crystal; space group; case; functional; remark; result
Mg2SnPBr3; P-3m1, #164; -; r2SCAN+rVV10; -; "volumetric mass density 4.16 g/cc; E_compound − E_competing phases 23 meV atom⁻¹; Fermi-level density of states 0.07 per eV per atom"
Y3Pt2Ga7; Cmmm, #65; -; r²SCAN; -; "real part ε_1 of the complex permittivity for 633 nm light -6.5; imaginary permittivity ε″ at 633 nm 21"
Pd3SnO8; Pm, #6; -; r²SCAN; -; volume 12.2 Å^3/atom
Ce3Th3O11; Pm, #6; -; r2SCAN+U; -; N(E_F) 0.59 per eV per atom
CaMgBr4; P2/m; -; HSE06; -; "computed smallest direct band-gap energy E_g,dir 5.24 eV; computed band gap with SOC 5.12 eV; computed min. direct gap (incl. SOC) 5.12 eV"
Li3Sn4Se8; R-3m; -; r2SCAN+rVV10; -; B_0 39 GPa
Be2HgZnSe4(0 1 0) surface; Cm, #8; 9.7 Å film; HISS+SOC; -; surface electron affinity χ 3.46 eV
Ca3Cd3CoO8; R-3m, #166; -; r2SCAN+U; -; volume 13.4 Å^3/atom
Sc2FeAgC; P4/mmm, #123; -; r²SCAN; -; "C11 242 GPa; C12 38.9 GPa; C13 52.0 GPa; C33 299 GPa; C44 48.7 GPa; C66 51.7 GPa"
inverse Heusler Mn2FeAl; F-43m, #216; -; HSE06; doubtful; "Hill-averaged shear modulus G_H 47.59 GPa; isotropic Young's modulus in the Voigt–Reuss–Hill (VRH) scheme 120.9 GPa; second-order elastic constant C11 107.8 GPa; second-order elastic constant C12 77.29 GPa; second-order elastic constant C44 96.97 GPa; ν_H 0.270"
Mg2Pd21P6; Fm-3m, #225; -; r²SCAN; -; "4d-projected local density of states at the Fermi level per eV per palladium atom 0.21; 3p-projected local density of states at the Fermi level per eV per phosphorus atom 0.24"
Hf4FeNiP2; Pm, #6; -; r²SCAN; -; computed E_g 0.00 eV
YFeAl4; Pmma, #51; -; r²SCAN; -; "intraband plasma frequency 2.33 eV; rms Fermi velocity ⟨v_F²⟩^(1/2) 3.16 ×10⁵ m/s; ρ_0λ product 31.4 ×10⁻¹⁶ Ω m²; minimum plasma frequency 1.91 eV; plasma frequency along the direction where it is highest 2.78 eV; ρ_0λ along the best axis 21.5 ×10⁻¹⁶ Ω m²"
Ba7Zr(BO3)6; R-3; Ho on Ba's site, site 3a at 0 0 0; r2SCAN with HSE06 band edges; further charges may be stable; emission linewidth at 300 K for hole capture by the 0 charge state 0.78 eV
Na3Sr7Pt2; Cmmm; -; r²SCAN; -; "CIE L* 85; a* coordinate in CIELAB color space -1; b* 15; C*_ab 15"
LaCu2HgSi; I4mm, #107; -; r²SCAN; -; min. optical phonon freq. at Γ (imag. as negative) 39.12 cm-1